DFT results

Ba$_{3}$ScAlO$_{6}$ (Cmcm) was studied in SevenNet-0 (machine-learned potential), where its cell volume equals 710.5 Å³ and its number of formula units Z equals 4. Cd$_{3}$MgTe$_{4}$ (Cmmm) was studied in PET-OMat-S (machine-learned potential), where its cell volume equals 454.2 Å³ and its number of formula units Z equals 2. Within LDA, hexagonal CrH is found to have a cell volume (Z = 2) of 25.44 Å³. Pb3In2O5Se (P4/mmm) was studied in SevenNet-0 (machine-learned potential), where its cell volume (Z = 1) equals 199.9 Å³ and its volume per atom equals 18.17 Å³. Within r²SCAN, TiSnSi$_{2}$O$_{8}$ (P3m1) is found to have a cell volume (Z = 1) of 255.8 Å³. Within rev-vdW-DF2, Ge$_{3}$As$_{2}$Te$_{6}$ (R-3m) is found to have a cell volume (hexagonal axes) of 903.2 Å³ and a number of formula units Z of 3. Sr$_{2}$MnO$_{3}$I (P4/nmm) was studied in r²SCAN+rVV10, where its cell volume equals 253.7 Å³ and its number of atoms in the cell equals 14. Within MACE-MPA-0 (machine-learned potential), SrSc$_{2}$TiO$_{6}$ (P4/mmm) is found to have a cell volume (Z = 1) of 129.2 Å³. BiSBr (P3m1) was studied in vdW-DF3-opt1, where its cell volume equals 87.39 Å³ and its number of formula units Z equals 1. Ta3FeIr4 (Cmmm) was studied in r²SCAN, where its cell volume (Z = 2) equals 245.9 Å³. Within r²SCAN, NbNi$_{5}$Cu$_{2}$Te$_{2}$ (I4/mmm) is found to have a cell volume (Z = 2) of 288.6 Å³. Within r²SCAN, Sc$_{4}$GaTe$_{3}$ (P2/c) is found to have a cell volume (Z = 2) of 394.9 Å³.